Simulation summary

[r2SCAN+rVV10] Cu3Ca2Li2As3 [#194]: unit-cell volume (20 atoms) = 349.4 Å³, volume per atom = 17.47 Å³
[MACE-MPA-0 (machine-learned potential)] IrSbTe [#31]: conventional cell volume (6 atoms) = 140.8 Å³